Simulation summary

Formula  Space group  Functional  Result
VCoNi2  Amm2  DFT-r2SCAN  ρλ product along the least favorable axis 27.8 ×10⁻¹⁶ Ω m²
CaRuAl11  C2/m  DFT-r2SCAN  ρλ product along the least favorable axis 19.4 ×10⁻¹⁶ Ω m²
NbW6Mo3  P2_1/m  DFT-r2SCAN  ρλ product along the least favorable axis 9.76 ×10⁻¹⁶ Ω m²
Sc2ZrNi2  P4/mbm  DFT-r2SCAN  ρλ product along the least favorable axis 17.2 ×10⁻¹⁶ Ω m²
Ca4LaTe5  I4/mmm  r2SCAN+rVV10  ρλ product along the least favorable axis 395 ×10⁻¹⁶ Ω m²
BaSrCuS3  Cmcm  r2SCAN+rVV10  ρλ product along the least favorable axis 419 ×10⁻¹⁶ Ω m²
BaCuP  P63/mmc  DFT-r2SCAN  ρλ product along the least favorable axis 558 ×10⁻¹⁶ Ω m²
Cs2Rb3SrBr6  C2/m  r2SCAN+rVV10  ρλ product along the least favorable axis 116 ×10⁻¹⁶ Ω m²
YHfGa3  Cmcm  DFT-r2SCAN  ρλ product along the least favorable axis 55.9 ×10⁻¹⁶ Ω m²
Zr3Pd2In3  P-62m  DFT-r2SCAN  ρλ product along the least favorable axis 31.9 ×10⁻¹⁶ Ω m²
Ca2PdGa  R3m  r2SCAN+rVV10  ρλ product along the least favorable axis 16.7 ×10⁻¹⁶ Ω m²
Zn18Al11  Cm  DFT-r2SCAN  ρλ product along the least favorable axis 16.7 ×10⁻¹⁶ Ω m²
Dy2Rh3Si5  Ibam  DFT-r2SCAN  ρλ product along the least favorable axis 34.4 ×10⁻¹⁶ Ω m²
ScMn2Ge2  I4/mmm  DFT-r2SCAN  ρλ product along the least favorable axis 26.8 ×10⁻¹⁶ Ω m²
Ag6Ga2Al  P-1  DFT-r2SCAN  ρλ product along the least favorable axis 14.1 ×10⁻¹⁶ Ω m²
Ba5As2  C2/c  r2SCAN+rVV10  ρλ product along the least favorable axis 152 ×10⁻¹⁶ Ω m²; degree of spin polarization of the current 98 %
HfCuAl  Imma  DFT-r2SCAN  ρλ product along the least favorable axis 15.8 ×10⁻¹⁶ Ω m²; degree of spin polarization of the current -4 %
Cr2C  Pnma  DFT-r2SCAN  ρλ product along the least favorable axis 19.7 ×10⁻¹⁶ Ω m²
ScPtIn4  Cmcm  DFT-r2SCAN  ρλ product along the least favorable axis 41.2 ×10⁻¹⁶ Ω m²
MnFe4Al3  P4/mmm  DFT-r2SCAN  ρλ product along the least favorable axis 31.4 ×10⁻¹⁶ Ω m²; degree of spin polarization of the current -23 %
Sr2PtIn  Amm2  DFT-r2SCAN  ρλ product along the least favorable axis 47.8 ×10⁻¹⁶ Ω m²
Pt2AgIn4  R-3m  DFT-r2SCAN  ρλ product along the least favorable axis 19.1 ×10⁻¹⁶ Ω m²
LaPd2In3  P6/mmm  DFT-r2SCAN  ρλ product along the least favorable axis 15.5 ×10⁻¹⁶ Ω m²
Ca3Au9Zn2  Immm  DFT-r2SCAN  ρλ product along the least favorable axis 17.7 ×10⁻¹⁶ Ω m²
Hf2MnCo2  Immm  DFT-r2SCAN  ρλ product along the least favorable axis 24.6 ×10⁻¹⁶ Ω m²
ordered LaGe1.5Si0.5  Pmm2  DFT-r2SCAN  ρλ product along the least favorable axis 25.1 ×10⁻¹⁶ Ω m²
Sc5HfAl2  Pbam  DFT-r2SCAN  ρλ product along the least favorable axis 26.4 ×10⁻¹⁶ Ω m²; degree of spin polarization of the current -22 %
Au4ZnAl  C2/c  DFT-r2SCAN  ρλ product along the least favorable axis 16.1 ×10⁻¹⁶ Ω m²
CaY2Zn3  P4/mmm  DFT-r2SCAN  ρλ product along the least favorable axis 19.2 ×10⁻¹⁶ Ω m²
BaCaLa2Ir  P4/mmm  DFT-r2SCAN  ρλ product along the least favorable axis 30.6 ×10⁻¹⁶ Ω m²
Sc3Pd12Cu  P4/mmm  DFT-r2SCAN  ρλ product along the least favorable axis 20.9 ×10⁻¹⁶ Ω m²
V3Cr  R-3m  DFT-r2SCAN  ρλ product along the least favorable axis 10.6 ×10⁻¹⁶ Ω m²